First-principles data

| Crystal | Symmetry | Functional | Superconducting temperature by isotropic Eliashberg theory [K] |
|---|---|---|---|
| FeB-type titanium monosilicide | Pnma, no. 62 | isotropic Eliashberg theory in PBEsol | 0.0 |